DFT results

Formula	Space group	Method	Remark	Result
Na2TlSnBr6	R3, rhombohedral	r2SCAN+rVV10 shifted to the HSE06 gap	-	theoretical blueshift of the absorption onset from the bandgap 0.15 eV; direct absorption onset at α = 10 μm⁻¹ 0.77 eV; absorption coefficient at 589 nm from direct transitions 1.7 per μm; η_max of an ideal 0.5 μm thick solar cell (direct transitions only) 7.0 %
Cd3O2F2	P21/c	r2SCAN shifted to the HSE06 gap	-	theoretical blueshift of the absorption onset from the bandgap 0.20 eV; direct absorption onset at α = 10 μm⁻¹ 3.57 eV; absorption coefficient at 589 nm from direct transitions 0.00 per μm; η_max of an ideal 0.5 μm thick solar cell (direct transitions only) 9.3 %
PtS2	Pnma, orthorhombic	r2SCAN shifted to the HSE06 gap	-	theoretical blueshift of the absorption onset from the bandgap 0.27 eV; direct absorption onset at α = 10 μm⁻¹ 1.78 eV; absorption coefficient at 589 nm from direct transitions 27 per μm; η_max of an ideal 0.5 μm thick solar cell (direct transitions only) 25.1 %
Bi2Te2S	R3m, rhombohedral	r2SCAN+rVV10 shifted to the HSE06 gap	-	theoretical blueshift of the absorption onset from the bandgap 0.10 eV; direct absorption onset at α = 10 μm⁻¹ 1.71 eV; absorption coefficient at 589 nm from direct transitions 54 per μm; η_max of an ideal 0.5 μm thick solar cell (direct transitions only) 30.2 %
C16H10HgN4O2	P-1, triclinic	r2SCAN+rVV10 shifted to the HSE06 gap	-	theoretical blueshift of the absorption onset from the bandgap 0.01 eV; direct absorption onset at α = 10 μm⁻¹ 3.04 eV; absorption coefficient at 589 nm from direct transitions 0.00 per μm; η_max of an ideal 0.5 μm thick solar cell (direct transitions only) 8.7 %
ordered Ba0.5Ca0.5Te	I41/amd, tetragonal	r2SCAN+rVV10 shifted to the HSE06 gap	-	theoretical blueshift of the absorption onset from the bandgap 0.43 eV; direct absorption onset at α = 10 μm⁻¹ 3.11 eV; absorption coefficient at 589 nm from direct transitions 0.00 per μm; η_max of an ideal 0.5 μm thick solar cell (direct transitions only) 6.8 %
Er6CoBr10	P-1, triclinic	r2SCAN+rVV10 shifted to the HSE06 gap	4f levels left out	theoretical blueshift of the absorption onset from the bandgap 0.07 eV; direct absorption onset at α = 10 μm⁻¹ 1.80 eV; absorption coefficient at 589 nm from direct transitions 17 per μm; η_max of an ideal 0.5 μm thick solar cell (direct transitions only) 16.8 %
SrLaFeVO6	P1, triclinic	r2SCAN+U shifted to the HSE06 gap	-	theoretical blueshift of the absorption onset from the bandgap 0.43 eV; direct absorption onset at α = 10 μm⁻¹ 3.29 eV; absorption coefficient at 589 nm from direct transitions 0.00 per μm; η_max of an ideal 0.5 μm thick solar cell (direct transitions only) 7.9 %
Na2Ru3O8	C2/m	r2SCAN shifted to the HSE06 gap	-	theoretical blueshift of the absorption onset from the bandgap 0.24 eV; direct absorption onset at α = 10 μm⁻¹ 1.84 eV; absorption coefficient at 589 nm from direct transitions 31 per μm; η_max of an ideal 0.5 μm thick solar cell (direct transitions only) 23.3 %
CdRuCl6	C2/m	r2SCAN+rVV10 shifted to the HSE06 gap	-	theoretical blueshift of the absorption onset from the bandgap 0.04 eV; direct absorption onset at α = 10 μm⁻¹ 2.96 eV; absorption coefficient at 589 nm from direct transitions 1.6 per μm; η_max of an ideal 0.5 μm thick solar cell (direct transitions only) 11.0 %
Na2PbNiO4	P2/m	r2SCAN+U shifted to the HSE06 gap	-	theoretical blueshift of the absorption onset from the bandgap 0.99 eV; direct absorption onset at α = 10 μm⁻¹ 3.80 eV; absorption coefficient at 589 nm from direct transitions 0.00 per μm; η_max of an ideal 0.5 μm thick solar cell (direct transitions only) 2.7 %
C18H22N2O6	C2, monoclinic	r2SCAN+rVV10 shifted to the HSE06 gap	-	theoretical blueshift of the absorption onset from the bandgap 0.12 eV; direct absorption onset at α = 10 μm⁻¹ 2.92 eV; absorption coefficient at 589 nm from direct transitions 0.00 per μm; η_max of an ideal 0.5 μm thick solar cell (direct transitions only) 8.1 %
Li4Pm3TmTe8	R-3m	r2SCAN+rVV10 shifted to the HSE06 gap	4f levels left out	theoretical blueshift of the absorption onset from the bandgap 1.20 eV; direct absorption onset at α = 10 μm⁻¹ 2.67 eV; absorption coefficient at 589 nm from direct transitions 0.22 per μm; η_max of an ideal 0.5 μm thick solar cell (direct transitions only) 9.3 %
Fe3V2W(PO4)6	R3	r2SCAN+U shifted to the HSE06 gap	-	theoretical blueshift of the absorption onset from the bandgap 0.01 eV; direct absorption onset at α = 10 μm⁻¹ 1.82 eV; η_max of an ideal 0.5 μm thick solar cell (direct transitions only) 24.4 %
RbScTe2	P63/mmc	r2SCAN+rVV10 shifted to the HSE06 gap	-	theoretical blueshift of the absorption onset from the bandgap 0.67 eV; direct absorption onset at α = 10 μm⁻¹ 2.34 eV; absorption coefficient at 589 nm from direct transitions 0.00 per μm; η_max of an ideal 0.5 μm thick solar cell (direct transitions only) 10.9 %
AgAs3S5	C2/m, monoclinic	r2SCAN shifted to the HSE06 gap	-	theoretical blueshift of the absorption onset from the bandgap 0.17 eV; direct absorption onset at α = 10 μm⁻¹ 1.99 eV; absorption coefficient at 589 nm from direct transitions 14 per μm; η_max of an ideal 0.5 μm thick solar cell (direct transitions only) 24.4 %
KZnPdCl6	C2, monoclinic	r2SCAN+rVV10 shifted to the HSE06 gap	-	theoretical blueshift of the absorption onset from the bandgap 0.06 eV; direct absorption onset at α = 10 μm⁻¹ 3.05 eV; absorption coefficient at 589 nm from direct transitions 1.1 per μm; η_max of an ideal 0.5 μm thick solar cell (direct transitions only) 10.8 %
VSbSe3	Pnma	r2SCAN+rVV10 shifted to the HSE06 gap	-	theoretical blueshift of the absorption onset from the bandgap 0.21 eV; direct absorption onset at α = 10 μm⁻¹ 1.45 eV; absorption coefficient at 589 nm from direct transitions 16 per μm; η_max of an ideal 0.5 μm thick solar cell (direct transitions only) 22.6 %
Li6Po2Se	I4/mmm, tetragonal	r2SCAN shifted to the HSE06 gap+SOC	-	theoretical blueshift of the absorption onset from the bandgap 0.23 eV; direct absorption onset at α = 10 μm⁻¹ 3.53 eV; absorption coefficient at 589 nm from direct transitions 0.00 per μm; η_max of an ideal 0.5 μm thick solar cell (direct transitions only) 14.2 %
AgMg2InSe4	I-42m, tetragonal	r2SCAN+rVV10 shifted to the HSE06 gap	-	theoretical blueshift of the absorption onset from the bandgap 0.03 eV; direct absorption onset at α = 10 μm⁻¹ 3.29 eV; absorption coefficient at 589 nm from direct transitions 0.00 per μm; η_max of an ideal 0.5 μm thick solar cell (direct transitions only) 17.1 %
NdCuW2O8	P-1, triclinic	r2SCAN shifted to the HSE06 gap	4f levels left out	theoretical blueshift of the absorption onset from the bandgap 0.21 eV; direct absorption onset at α = 10 μm⁻¹ 3.19 eV; absorption coefficient at 589 nm from direct transitions 0.00 per μm; η_max of an ideal 0.5 μm thick solar cell (direct transitions only) 7.0 %
K2MnSn3O8	R3m, rhombohedral	r2SCAN+U shifted to the HSE06 gap	-	theoretical blueshift of the absorption onset from the bandgap 2.02 eV; direct absorption onset at α = 10 μm⁻¹ 5.08 eV; absorption coefficient at 589 nm from direct transitions 0.00 per μm; η_max of an ideal 0.5 μm thick solar cell (direct transitions only) 3.1 %
C16H10BrNO4	P-1, triclinic	r2SCAN+rVV10 shifted to the HSE06 gap	-	theoretical blueshift of the absorption onset from the bandgap 0.01 eV; direct absorption onset at α = 10 μm⁻¹ 2.74 eV; absorption coefficient at 589 nm from direct transitions 0.00 per μm; η_max of an ideal 0.5 μm thick solar cell (direct transitions only) 6.9 %
TiP2S6	P42/m, tetragonal	r2SCAN shifted to the HSE06 gap	-	theoretical blueshift of the absorption onset from the bandgap 0.14 eV; direct absorption onset at α = 10 μm⁻¹ 2.12 eV; absorption coefficient at 589 nm from direct transitions 8.0 per μm; η_max of an ideal 0.5 μm thick solar cell (direct transitions only) 20.7 %